Formula, Space group, Method, Remark, Result
AgCr2O8Sc, "I-4m2, tetragonal", r2SCAN with spin–orbit coupling, -, SOC-induced valence-band spin splitting 0.00 meV; conduction band spin-splitting energy 0.00 meV
CsIBr2, P63/mmc, DFT-PBEsol, -, mean atomic volume 59.0 Å^3/atom
CuInS4Si, "I-4, tetragonal", DFT-r2SCAN, -, specific heat at constant volume at 298 K 0.454 J/(g K)
Lu2Se7Si2, "C2/m, monoclinic", DFT-HSE06, -, mean atomic volume 27.6 Å^3/atom
amorphous Ta0.57Mg0.33Al0.1O1.905, -, DFT-r2SCAN, a learned potential made the glass, total dielectric constant (electronic + ionic) 15.050
Ag2Bi3LiSe6, "C2/m, monoclinic", r2SCAN+rVV10, -, E_form -0.49 eV per atom
Sc4HfGa5, P4/mmm, DFT-r2SCAN, -, interband imaginary permittivity ε″ at 0.5 eV 37; interband imaginary permittivity ε″ at 0.75 eV 29; interband imaginary permittivity ε″ at 1 eV 32; interband imaginary permittivity ε″ at 1.25 eV 22; interband imaginary permittivity ε″ at 1.5 eV 17; interband imaginary permittivity ε″ at 2 eV 17
Cl2CrO2Sc, "Pmm2, orthorhombic", r2SCAN+U+rVV10, -, minimum Cr–O interatomic distance 2.01 angstrom; minimum Sc–O interatomic distance 2.04 angstrom; minimum Cr–Cl interatomic distance 2.34 angstrom; minimum Sc–Cl interatomic distance 2.48 angstrom